crystal; space group; case; method; b* component in CIE L*a*b* color space; metric chroma (C*); flat-surface solar absorptance [%]; light transmittance τv of a layer of thickness 200 nm under daylight illumination [%]; width of the hyperbolic energy window [eV]; 555 nm reflectivity contrast between light polarizations [points]
Al5Ga27Cd7AgN32; P3m1, trigonal; wavelength: 555, thickness: 200; DFT (r2SCAN); 30; 32; 56; 0.00; 0.25; 18